DFT (r2SCAN) run on Ir3Ge7 (Im-3m), dilute Ga dopant (remark: it replaces Ge; with a chemical potential of 0.0 eV for the replaced atom) finished: solution energy relative to the elemental solute = -0.69 eV
DFT (r2SCAN) run on YCu6O8 (Fm-3m), dilute Si dopant (remark: it replaces Cu; with a chemical potential of -0.44 eV for the replaced atom) finished: solution energy relative to the elemental solute = -3.84 eV
DFT (r2SCAN) run on Y5Ru2 (C2/c), dilute Si dopant (remark: it replaces Ru; with a chemical potential of -0.91 eV for the replaced atom) finished: solution energy relative to the elemental solute = -1.46 eV
DFT (r2SCAN) run on YB4 (P4/mbm), dilute Ba-on-Y substitution (remark: with a chemical potential of -3.23 eV for the replaced atom) finished: solution energy relative to the elemental solute = -0.23 eV